| formula | symmetry | theory | result | measured |
|---|---|---|---|---|
| apatite-type strontium chloride phosphate | - | r²SCAN | E_above_hull 0.0 meV atom⁻¹; cohesive energy of the solid 5.76 eV atom⁻¹; calculated density 4.13 g cm⁻³ | - |
| GdAt2Br | C2/m | r2SCAN+rVV10 | E_above_hull 24 meV atom⁻¹; calculated density 6.27 g cm⁻³; formation energy with SOC -1.460 eV atom⁻¹ | - |
| MoSr2O5 | P1 | r²SCAN | E_above_hull 69 meV atom⁻¹; cohesive energy of the solid 5.69 eV atom⁻¹; calculated density 4.44 g cm⁻³ | - |
| ZnNa2SbH | P21/m | r²SCAN | E_above_hull 20 meV atom⁻¹; cohesive energy of the solid 2.07 eV atom⁻¹; calculated density 3.51 g cm⁻³; formation energy with SOC -0.370 eV atom⁻¹ | - |
| C26H24N6O4 | P-1 | r2SCAN+rVV10 | E_above_hull 229 meV atom⁻¹; cohesive energy of the solid 5.07 eV atom⁻¹; calculated density 1.47 g cm⁻³ | - |
| Zn2B2O5 | P-1 | r²SCAN | E_above_hull 53 meV atom⁻¹; cohesive energy of the solid 5.44 eV atom⁻¹; calculated density 4.45 g cm⁻³ | - |
| SrMoO3(HAsO4)·H2O | C2/c | r²SCAN | E_above_hull 44 meV atom⁻¹; cohesive energy of the solid 4.66 eV atom⁻¹; calculated density 3.79 g cm⁻³ | - |
| C17H13BF4N2O3 | P-1 | r2SCAN+rVV10 | E_above_hull 220 meV atom⁻¹; cohesive energy of the solid 5.28 eV atom⁻¹; calculated density 1.69 g cm⁻³ | - |
| zinc blende cuprous chloride | - | r²SCAN | E_above_hull 53 meV atom⁻¹; cohesive energy of the solid 3.15 eV atom⁻¹; calculated density 4.28 g cm⁻³ | cohesive energy = 3.09 eV per atom (heats of formation), density = 4.139 g/cm³ (sphalerite, 298 K, X-ray density) |
| NaMgAs | P4/nmm | r²SCAN | E_above_hull 0.0 meV atom⁻¹; cohesive energy of the solid 2.68 eV atom⁻¹; calculated density 2.96 g cm⁻³ | - |
| FeSr6N5 | P63/mcm | r²SCAN | E_above_hull 19 meV atom⁻¹; cohesive energy of the solid 4.02 eV atom⁻¹; calculated density 4.38 g cm⁻³ | - |
| In2AlAsSe3 | Cm | r2SCAN+rVV10 | E_above_hull 34 meV atom⁻¹; cohesive energy of the solid 3.56 eV atom⁻¹; calculated density 4.96 g cm⁻³ | - |
| TiLi2NaBr6 | P1 | r2SCAN+U+rVV10 | E_above_hull 25 meV atom⁻¹; calculated density 3.76 g cm⁻³ | - |
| FeCH3PO3·H2O | P21 | r2SCAN+rVV10 | E_above_hull 44 meV atom⁻¹; cohesive energy of the solid 4.44 eV atom⁻¹; calculated density 2.41 g cm⁻³ | - |
| PaPb2Rb3Se6 | C2/m | r2SCAN+rVV10 | E_above_hull 0.0 meV atom⁻¹; cohesive energy of the solid 3.97 eV atom⁻¹; calculated density 5.90 g cm⁻³; formation energy with SOC -1.292 eV atom⁻¹ | - |
| WTlBr6 | C2/c | r2SCAN+U+rVV10 | E_above_hull 12 meV atom⁻¹; calculated density 5.70 g cm⁻³ | - |
| PbKSb | P63mc | r2SCAN+rVV10 | E_above_hull 0.0 meV atom⁻¹; cohesive energy of the solid 2.68 eV atom⁻¹; calculated density 5.47 g cm⁻³; formation energy with SOC -0.405 eV atom⁻¹ | - |
| Hf2Y2O5S2 | I4/mmm | r²SCAN | E_above_hull 26 meV atom⁻¹; cohesive energy of the solid 7.13 eV atom⁻¹; calculated density 6.23 g cm⁻³; formation energy with SOC -3.392 eV atom⁻¹ | - |
| monoclinic ruthenium tetraphosphide | - | r²SCAN | E_above_hull 17 meV atom⁻¹; cohesive energy of the solid 4.48 eV atom⁻¹; calculated density 4.82 g cm⁻³ | density = 4.86 g/cm³ (r (CdP4 type), 298 K, X-ray density) |
| KOsCl6 | C2/c | r2SCAN+rVV10 | E_above_hull 11 meV atom⁻¹; cohesive energy of the solid 3.31 eV atom⁻¹; calculated density 3.41 g cm⁻³; formation energy with SOC -1.138 eV atom⁻¹ | - |
| MgNa4TeO6 | C2 | r²SCAN | E_above_hull 0.0 meV atom⁻¹; cohesive energy of the solid 4.05 eV atom⁻¹; calculated density 4.12 g cm⁻³; formation energy with SOC -1.928 eV atom⁻¹ | - |
| LaK3Si2O7 | P63/mmc | r²SCAN | E_above_hull 4 meV atom⁻¹; cohesive energy of the solid 5.63 eV atom⁻¹; calculated density 3.18 g cm⁻³ | - |
| CuSr2SbS5 | Cmc21 | r²SCAN | E_above_hull 88 meV atom⁻¹; cohesive energy of the solid 3.94 eV atom⁻¹; calculated density 4.16 g cm⁻³; formation energy with SOC -1.181 eV atom⁻¹ | - |
| Rb5IO6 | C2/m | r²SCAN | E_above_hull 0.0 meV atom⁻¹; cohesive energy of the solid 3.13 eV atom⁻¹; calculated density 4.57 g cm⁻³; formation energy with SOC -1.287 eV atom⁻¹ | - |
| C9H3Cl2NO2S | C2/c | r2SCAN+rVV10 | E_above_hull 347 meV atom⁻¹; cohesive energy of the solid 5.24 eV atom⁻¹; calculated density 1.89 g cm⁻³ | - |
| Na5HfAs3 | P21/c | r²SCAN | E_above_hull 0.0 meV atom⁻¹; cohesive energy of the solid 3.01 eV atom⁻¹; calculated density 3.94 g cm⁻³; formation energy with SOC -0.751 eV atom⁻¹ | - |
| LiCa2ScSe4 | P2/m | r²SCAN | E_above_hull 58 meV atom⁻¹; cohesive energy of the solid 4.50 eV atom⁻¹; calculated density 4.01 g cm⁻³ | - |
| VScRbCl6 | P-31c | r2SCAN+U+rVV10 | E_above_hull 23 meV atom⁻¹; calculated density 2.51 g cm⁻³ | - |
| BaCrF5 | P212121 | r2SCAN+U | E_above_hull 0.0 meV atom⁻¹; calculated density 4.83 g cm⁻³ | - |
| C10H17NO3 | P21 | r2SCAN+rVV10 | E_above_hull 148 meV atom⁻¹; cohesive energy of the solid 4.49 eV atom⁻¹; calculated density 1.35 g cm⁻³ | - |
| PaAg2Cs2Te4 | C2/m | r2SCAN+rVV10 | E_above_hull 0.0 meV atom⁻¹; cohesive energy of the solid 3.71 eV atom⁻¹; calculated density 6.38 g cm⁻³; formation energy with SOC -0.951 eV atom⁻¹ | - |
| VNb3TlCl11 | Pnma | r2SCAN+U | E_above_hull 0.0 meV atom⁻¹; calculated density 3.97 g cm⁻³; formation energy with SOC -1.526 eV atom⁻¹ | - |